Simulation summary

Calculations on C2H12F4N2O2V (space group P2_1, #4) with r2SCAN+U+rVV10 yield a vanadium electric field gradient (Vzz) of 5.46 ×10²¹ V/m², a ηQ(V) of 0.10, an absolute value of eQV_zz/h at the vanadium nucleus of 6.87 MHz and a highest nuclear quadrupole resonance frequency of vanadium of 1.47 MHz.

With r²SCAN, we obtain for NbVAl2 (space group I4/mmm) a niobium electric field gradient (Vzz) of 3.99 ×10²¹ V/m², a ηQ(Nb) of 0.13, an absolute value of eQV_zz/h at the niobium nucleus of 30.8 MHz, a highest nuclear quadrupole resonance frequency of niobium of 5.14 MHz, a vanadium electric field gradient (Vzz) of 3.97 ×10²¹ V/m² and a ηQ(V) of 0.01.

Calculations on Bi3AlMo2O12 (space group C2/c, #15) with r²SCAN yield an aluminum electric field gradient (Vzz) of 1.91 ×10²¹ V/m², a ηQ(Al) of 0.33, an absolute value of eQV_zz/h at the aluminum nucleus of 6.78 MHz, a highest nuclear quadrupole resonance frequency of aluminum of 1.99 MHz, a molybdenum electric field gradient (Vzz) of 6.41 ×10²¹ V/m² and a ηQ(Mo) of 0.27.

Calculations on Nb2N (space group Pnnm) with r²SCAN yield a niobium electric field gradient (Vzz) of -3.02 ×10²¹ V/m², a ηQ(Nb) of 0.12, an absolute value of eQV_zz/h at the niobium nucleus of 23.4 MHz, a highest nuclear quadrupole resonance frequency of niobium of 3.89 MHz, a nitrogen electric field gradient (Vzz) of 0.12 ×10²¹ V/m² and a ηQ(N) of 0.13.

Calculations on YNi4Al (space group Cmmm, #65) with r²SCAN yield an yttrium electric field gradient (Vzz) of 7.98 ×10²¹ V/m², a ηQ(Y) of 0.11, an aluminum electric field gradient (Vzz) of 2.71 ×10²¹ V/m², a ηQ(Al) of 0.76, an absolute value of eQV_zz/h at the aluminum nucleus of 9.61 MHz and a highest nuclear quadrupole resonance frequency of aluminum of 2.64 MHz.

Calculations on Ac3MgAlS7 (space group P6_3, #173) with r²SCAN yield a magnesium electric field gradient (Vzz) of -0.093 ×10²¹ V/m², a ηQ(Mg) of 0.00, an absolute value of eQV_zz/h at the magnesium nucleus of 0.446 MHz, a highest nuclear quadrupole resonance frequency of magnesium of 0.134 MHz, an aluminum electric field gradient (Vzz) of -0.53 ×10²¹ V/m² and a ηQ(Al) of 0.00.

With r²SCAN, we obtain for ZnAt2O6 (space group P21) a zinc electric field gradient (Vzz) of -3.19 ×10²¹ V/m², a ηQ(Zn) of 0.78, an absolute value of eQV_zz/h at the zinc nucleus of 9.42 MHz and a highest nuclear quadrupole resonance frequency of zinc of 2.58 MHz.

With r²SCAN, we obtain for Sc4AgS2 (space group Cmcm) a silver electric field gradient (Vzz) of -8.34 ×10²¹ V/m², a ηQ(Ag) of 0.38, a sulfur electric field gradient (Vzz) of 0.33 ×10²¹ V/m², a ηQ(S) of 0.98, an absolute value of eQV_zz/h at the sulfur nucleus of 0.555 MHz and a highest nuclear quadrupole resonance frequency of sulfur of 0.318 MHz.

With r²SCAN, we obtain for Pd3SnO6 (space group Cmmm) a tin electric field gradient (Vzz) of 7.34 ×10²¹ V/m² and a ηQ(Sn) of 0.65.

Calculations on BaLaAgS3 (space group Pnma, #62) with r2SCAN+rVV10 yield a silver electric field gradient (Vzz) of 5.04 ×10²¹ V/m², a ηQ(Ag) of 0.39, a barium electric field gradient (Vzz) of 2.62 ×10²¹ V/m², a ηQ(Ba) of 0.97, an absolute value of eQV_zz/h at the barium nucleus of 14.9 MHz and a highest nuclear quadrupole resonance frequency of barium of 8.57 MHz.

With r2SCAN+U, we obtain for FrCrF5 (space group Pnma) a francium electric field gradient (Vzz) of 5.50 ×10²¹ V/m², a ηQ(Fr) of 0.36, a chromium electric field gradient (Vzz) of -7.77 ×10²¹ V/m², a ηQ(Cr) of 0.84, an absolute value of eQV_zz/h at the chromium nucleus of 28.2 MHz and a highest nuclear quadrupole resonance frequency of chromium of 15.7 MHz.

With r²SCAN, we obtain for Hf7B6CN2 (space group Cmmm, #65) a carbon electric field gradient (Vzz) of -1.04 ×10²¹ V/m², a ηQ(C) of 0.52, a nitrogen electric field gradient (Vzz) of -2.18 ×10²¹ V/m², a ηQ(N) of 0.25, an absolute value of eQV_zz/h at the nitrogen nucleus of 1.08 MHz and a highest nuclear quadrupole resonance frequency of nitrogen of 0.877 MHz.